Calculated properties

Tl4Ta2S11 (P-1), on the r2SCAN+rVV10 structure by G0W0 and the Bethe-Salpeter equation, for the lowest exciton, which may be dark or indirect => theoretical optical gap 2.13 eV
Sr2La2MgMnO8 (Pmm2, No. 25) by r²SCAN+U => distance to the next valence band of its spin 0.00 eV
BaCaSn (Pnma, No. 62), hole carriers by r²SCAN + SOC (remark: The undoped crystal's own electrons and holes change the coefficient by 10 μV/K or more up to 10¹⁹ per cm³ at 600 K and up to 10²⁰ at 900 K, and the second set's often at heavier doping and lower temperature too. Those values, of which some even have their sign reversed, hang on the gap, and on giving electrons and holes the same relaxation time. r2SCAN usually makes a gap too narrow. HSE06 gives these bands a gap of 0.57 eV) => Seebeck coefficient at 300 K (doping 1e+18 per cm³) 562 μV/K, Seebeck coefficient at 300 K (doping 1e+19 per cm³) 364 μV/K, Seebeck coefficient at 300 K (doping 1e+20 per cm³) 172 μV/K, Seebeck coefficient at 300 K (doping 1e+21 per cm³) 42 μV/K
NaCl(100)/Sr3SiO(100) interface by r²SCAN+rVV10 with HSE06 band edges => valence offset (film less substrate) -5.87 eV, conduction offset (film less substrate) 0.13 eV
K2CrH5 (P4/mmm, No. 123) by r2SCAN => electron mass (in the ab plane) 13 m_e, electron mass (along c) 0.33 m_e
ScMg4 (R-3m) by r2SCAN => nearest neighbours (Mg–Mg) 3.19 Å, nearest neighbours (Sc–Sc) 3.19 Å
Si4O7 (R-3, No. 148) by r²SCAN+U => volume 15.5 Å³/atom
LaAu3Ga7 (R-3c, No. 167) by r2SCAN => permittivity at 633 nm (ε1) -7.3, permittivity at 633 nm (ε2) 34
spinel cobalt chromite by B3LYP => static dielectric constant 10.5
ordered Y2S0.5Te2.5 (C2/m, No. 12) by MACE-MPA-0 (machine-learned potential) => shear modulus (Hill average) 17.40 GPa, Young's modulus (Hill average) 43.63 GPa, Poisson's ratio (Hill average) 0.254, longitudinal speed of sound in a polycrystal 3.221 km/s, transverse speed of sound in a polycrystal 1.851 km/s, elastic Debye temperature 189.8 K
BiAlO3 (Pcca), electrons by HSE06 + SOC => Seebeck coefficient at 600 K (doping 1e+18 per cm³) -473 μV/K, Seebeck coefficient at 600 K (doping 1e+19 per cm³) -278 μV/K, Seebeck coefficient at 600 K (doping 1e+20 per cm³) -111 μV/K
KBiTeO6 (P312, No. 149) by r2SCAN => bulk modulus 50 GPa